DFT-HSE06 predicts that CuCNSe in R3m has a m<sub>e</sub>* of 0.45 m_0. DFT-r2SCAN predicts that C14H18Br2At2N2 in P-1 (remark: doubtful) has a m<sub>e</sub>* of 4.27 m_0. WC predicts that Lu2HfO5 in C2/c (remark: doubtful) has a m<sub>e</sub>* of 0.44 m_0. DFT-r2SCAN gives Sr5Au2O8 in I4/mmm a m<sub>e</sub>* of 0.60 m_0. HSE06+D3(BJ) gives In<sub>3</sub>Ga<sub>3</sub>SSe<sub>5</sub> in Cm a m<sub>e</sub>* of 0.15 m_0. r2SCAN+D3(BJ) gives ScAsO<sub>3</sub> in R3m a m<sub>e</sub>* of 1.11 m_0. DFT-r2SCAN predicts that Sr2PbB3P3O15 in C2 (+3% uniaxial strain along [100], other dimensions held) (remark: doubtful) has a m<sub>e</sub>* of 2.79 m_0. DFT-r2SCAN predicts that BaRaCaSO<sub>6</sub> in F-43m has a m<sub>e</sub>* of 0.49 m_0. DFT-PBEsol gives Na<sub>2</sub>H<sub>4</sub>ScO<sub>4</sub>Cl in P4/nmm a m<sub>e</sub>* of 0.49 m_0. DFT-r2SCAN gives YPb<sub>2</sub>BiO<sub>6</sub> in C2/m a m<sub>e</sub>* of 0.52 m_0. optB88-vdW gives Ba<sub>2</sub>ZnS<sub>3</sub> in Pnma a m<sub>e</sub>* of 0.55 m_0. r2SCAN+U predicts that MgMn<sub>5</sub>O<sub>7</sub>F in R3m has a m<sub>e</sub>* of 3.00 m_0. DFT-r2SCAN gives CsOsC3O3Cl3 in P21/c a m<sub>e</sub>* of 14.00 m_0. DFT-r2SCAN gives InGaB<sub>3</sub>N<sub>5</sub> in Cm (remark: doubtful) a m<sub>e</sub>* of 0.55 m_0. When Nb2O5 (α) is measured, the electron mass is 4 m_e (oxygen-deficient, n-type, Seebeck effect). r2SCAN+SOC gives M-niobium(V) oxide in I4/mmm (+2% uniaxial strain along [110]) a m<sub>e</sub>* of 0.60 m_0. r2SCAN+rVV10 predicts that Rb2AcNpTe4 in P2/m has a m<sub>e</sub>* of 0.80 m_0.